Simulation summary

crystal; space group; functional; result
Ta2W7; P-3m1; PET-OMat-S (machine-learned potential); "unit cell volume (Z = 1) 148.9 Å³; volume per atom 16.54 Å³"
Sr2HfTiO6; P4/mmm, no. 123; r2SCAN meta-GGA; "unit cell volume 130.0 Å³; number of atoms in the cell 10"
Ta2GeSi3; Cm; DFT (PBEsol); "unit cell volume 177.2 Å³; number of formula units Z 2"
Au3Sn2In; P-6m2, no. 187; rev-vdW-DF2; "unit cell volume 137.7 Å³; number of atoms in the cell 6"
Mn2IrCo2CuAl2; P-4m2, no. 115; r2SCAN meta-GGA; "unit cell volume 101.5 Å³; number of atoms in the cell 8; volume per atom 12.69 Å³"
ScRuGe; P-62m, no. 189; DFT-LDA; "unit cell volume 138.8 Å³; number of formula units Z 3"
SbGa3N3As; Cm, no. 8; r2SCAN+SOC; "unit cell volume 242.2 Å³; number of formula units Z 2; volume per atom 15.14 Å³"
Hg4SSeTe2; P3m1, no. 156; r2SCAN meta-GGA; unit cell volume (16 atoms) 507.0 Å³
Ba2Ge3Sn; Pmm2, no. 25; PET-OMat-S (machine-learned potential); "unit cell volume 186.3 Å³; number of atoms in the cell 6"
ThSiO4; I41/amd; DFT (PBE); "unit cell volume 329.0 Å³; number of atoms in the cell 24"
PbCdSeTe; P3m1; MACE-MPA-0 (machine-learned potential); "unit cell volume 151.9 Å³; number of atoms in the cell 4"
KF; Fm-3m; r2SCAN+U; "unit cell volume 150.4 Å³; number of atoms in the cell 8"
V3Nb; P4/mmm, no. 123; HSE06 hybrid DFT; unit cell volume (4 atoms) 57.19 Å³
Zr3TiC2Ge2; P3m1, no. 156; HISS+SOC; "unit cell volume 123.6 Å³; number of atoms in the cell 8"
MgCrO3; P-1, no. 2; r2SCAN+U; "unit cell volume 98.10 Å³; number of atoms in the cell 10; volume per atom 9.810 Å³"
Ir6Al2B; Fm-3m; r2SCAN meta-GGA; "unit cell volume 487.2 Å³; number of formula units Z 4"
CoPd3Au; Cm; r2SCAN meta-GGA; "unit cell volume (20 atoms) 297.8 Å³; volume per atom 14.89 Å³"
SrLa2MnO5; I4/mcm, no. 140; PBE+U; "unit cell volume 560.2 Å³; number of formula units Z 4"
Mn2HfMoO8; Cmmm, no. 65; MACE-MPA-0 (machine-learned potential); "unit cell volume 287.0 Å³; number of formula units Z 2"
Ba2CaTaS6; C2/m, no. 12; r2SCAN meta-GGA; "unit cell volume 517.5 Å³; number of atoms in the cell 20"
MnFe2Zn6; C2/m; r2SCAN meta-GGA; "unit cell volume (Z = 2) 241.6 Å³; volume per atom 13.42 Å³"
La2InNiB2N2; P-4m2, no. 115; SevenNet-0 (machine-learned potential); "unit cell volume 112.1 Å³; number of atoms in the cell 8; volume per atom 14.02 Å³"
BeZn3SeTe3; R3m; r2SCAN meta-GGA; unit cell volume (hexagonal axes, 24 atoms) 618.9 Å³
Pt12Co2Ni; I4/m, no. 87; DFT (PBEsol); "unit cell volume 427.4 Å³; number of formula units Z 2"
W2ReS3Se3; Cm, no. 8; r2SCAN+D3(BJ); unit cell volume (Z = 2) 345.2 Å³
cubic Y2O3; -; BEEF-vdW; "unit cell volume 1225 Å³; number of atoms in the cell 80; volume per atom 15.31 Å³"
BaHgSn; P6_3mc, no. 186; r2SCAN+rVV10; "unit cell volume (6 atoms) 199.9 Å³; volume per atom 33.32 Å³"
CsSbO(OH)2; P2_1/m, no. 11; HSE06 hybrid DFT; "unit cell volume 255.1 Å³; number of atoms in the cell 14"
La2TeSeH2; P-6m2, no. 187; DFT (PBEsol); "unit cell volume 123.0 Å³; number of formula units Z 1; volume per atom 20.49 Å³"
GdLiO2; R-3m, no. 166; HSE12s; "unit cell volume (hexagonal axes) 187.1 Å³; number of formula units Z 3; volume per atom 15.59 Å³"
Co5NbO8; R-3m, no. 166; r2SCAN meta-GGA; "unit cell volume (hexagonal axes) 448.1 Å³; number of formula units Z 3; volume per atom 10.67 Å³"
Li2O; Fm-3m; PET-OMat-S+D3(BJ) (machine-learned potential); unit cell volume (Z = 4) 92.51 Å³